Simulation summary

Crystal  Space group  Functional  Result
Rb<sub>2</sub>BeO<sub>2</sub>  C2/m  r2SCAN shifted to the HSE06 gap  refractive index n for 589 nm light polarised at 16° to the c axis 1.62; real part of the refractive index for E ∥ b at 589 nm 1.62; n(589 nm) at 27° from the a axis 1.67
Li<sub>2</sub>CaPuO<sub>6</sub>  R-3  r2SCAN shifted to the HSE06 gap  n<sub>o</sub>(589 nm) 2.36; real part of the refractive index for E ∥ c at 589 nm 2.17
MnV(P<sub>2</sub>O<sub>7</sub>)<sub>2</sub>  P1  r2SCAN+U shifted to the HSE06 gap  refractive index at 589 nm in a direction 49° from the b axis 1.97; refractive index n for 589 nm light polarised at 40° to the c axis 2.50; n(589 nm) at 39° from the a axis 2.86
K2V8O21  C2/m  r2SCAN shifted to the HSE06 gap  n(589 nm) at 19° from the a axis 2.31; refractive index n for 589 nm light polarised at 18° to the c axis 2.41; real part of the refractive index for E ∥ b at 589 nm 2.59
MgZnSe2  P-4m2  r2SCAN+rVV10 shifted to the HSE06 gap  n<sub>o</sub>(589 nm) 2.39; real part of the refractive index for E ∥ c at 589 nm 2.38
InPF<sub>6</sub>  R-3m  r2SCAN shifted to the HSE06 gap  n<sub>o</sub>(589 nm) 1.57; real part of the refractive index for E ∥ c at 589 nm 1.59
TlLu(CO<sub>3</sub>)<sub>2</sub>  C2/c  r2SCAN shifted to the HSE06 gap  refractive index n for 589 nm light polarised at 27° to the c axis 1.72; real part of the refractive index for E ∥ b at 589 nm 1.85; n(589 nm) at 46° from the a axis 1.87
HgAu<sub>2</sub>F<sub>8</sub>  P4/mcc  r2SCAN shifted to the HSE06 gap  n<sub>o</sub>(589 nm) 1.71; real part of the refractive index for E ∥ c at 589 nm 1.82
Ac2TiVO6  P21/c  r2SCAN+U shifted to the HSE06 gap  n(589 nm) at 56° from the a axis 3.34; refractive index n for 589 nm light polarised at 25° to the c axis 3.47; refractive index at 589 nm in a direction 40° from the b axis 5.04
Bi<sub>6</sub>MnSe<sub>10</sub>  R-3m  r2SCAN+rVV10 shifted to the HSE06 gap  n<sub>o</sub>(589 nm) 5.62; real part of the refractive index for E ∥ c at 589 nm 4.87
YZr<sub>3</sub>F<sub>15</sub>  P-1  r2SCAN shifted to the HSE06 gap  refractive index n for 589 nm light polarised at 39° to the c axis 1.55; refractive index at 589 nm in a direction 24° from the b axis 1.56; refractive index n for 589 nm light polarised at 60° to the c axis 1.57
LaCrTaO6  P-31c  r2SCAN+U shifted to the HSE06 gap  n<sub>o</sub>(589 nm) 2.22; real part of the refractive index for E ∥ c at 589 nm 2.14
NaWO<sub>2</sub>(PO<sub>4</sub>)  P2<sub>1</sub>/c  r2SCAN shifted to the HSE06 gap  index of refraction for a-polarized light (589 nm) 1.77; real part of the refractive index for E ∥ b at 589 nm 1.86; refractive index along c* at a wavelength of 589 nm 1.89
Ca<sub>2</sub>CdSb<sub>2</sub>  Pnma  r2SCAN+rVV10 shifted to the HSE06 gap  index of refraction for a-polarized light (589 nm) 4.13; real part of the refractive index for E ∥ b at 589 nm 4.34; real part of the refractive index for E ∥ c at 589 nm 4.72
CaCrO(AsO<sub>4</sub>)  C2/c  r2SCAN+U shifted to the HSE06 gap  refractive index at 589 nm for light polarized almost perpendicular to the bc plane 1.86; real part of the refractive index for E ∥ b at 589 nm 1.92; refractive index n for 589 nm light polarised at 7° to the c axis 2.02
PbGaSbO<sub>6</sub>  P-31c  r2SCAN shifted to the HSE06 gap  n<sub>o</sub>(589 nm) 2.40; real part of the refractive index for E ∥ c at 589 nm 2.22
TlCaBiCl<sub>6</sub>  P-31c  r2SCAN shifted to the HSE06 gap with spin–orbit coupling  n<sub>o</sub>(589 nm) 2.02; real part of the refractive index for E ∥ c at 589 nm 2.00
CsTl<sub>2</sub>ZnBr<sub>5</sub>  I4/mcm  r2SCAN+rVV10 shifted to the HSE06 gap  n<sub>o</sub>(589 nm) 2.11; real part of the refractive index for E ∥ c at 589 nm 2.07
C10H12CoN2O6S  C2/c  r2SCAN+rVV10 shifted to the HSE06 gap  refractive index n for 589 nm light polarised almost normal to the a–b plane 1.55; real part of the refractive index for E ∥ b at 589 nm 1.80; n(589 nm) at 6° from the a axis 1.88
C14H8S4  Cc  r2SCAN+rVV10 shifted to the HSE06 gap  refractive index along c* at a wavelength of 589 nm 1.74; real part of the refractive index for E ∥ b at 589 nm 2.05; index of refraction for a-polarized light (589 nm) 2.54
KFeCr<sub>2</sub>O<sub>8</sub>  C2/m  r2SCAN+U shifted to the HSE06 gap  refractive index n for 589 nm light polarised at 41° to the c axis 2.18; n(589 nm) at 36° from the a axis 2.20; real part of the refractive index for E ∥ b at 589 nm 2.26
C<sub>10</sub>H<sub>14</sub>LiN<sub>5</sub>O<sub>3</sub>  P-1  r2SCAN+rVV10 shifted to the HSE06 gap  refractive index n for 589 nm light polarised at 65° to the c axis 1.48; refractive index at 589 nm in a direction 22° from the b axis 1.67; n(589 nm) at 25° from the a axis 1.73
C<sub>10</sub>H<sub>4</sub>Br<sub>2</sub>N<sub>4</sub>S<sub>4</sub>  P2<sub>1</sub>/c  r2SCAN+rVV10 shifted to the HSE06 gap  n(589 nm) at 50° from the a axis 2.10; real part of the refractive index for E ∥ b at 589 nm 2.56; refractive index n for 589 nm light polarised at 32° to the c axis 2.59
C16H12N2S3  P-1  r2SCAN+rVV10 shifted to the HSE06 gap  refractive index at 589 nm in a direction 33° from the b axis 1.71; n(589 nm) at 21° from the a axis 2.02; refractive index n for 589 nm light polarised at 13° to the c axis 2.15